First-principles data

Crystal & Space group & Functional & net magnetization [μ_B/atom] \\
\hline
Tl$_2$RaTe$_4$ & P4/nbm, No. 125 & r²SCAN & 0.0 \\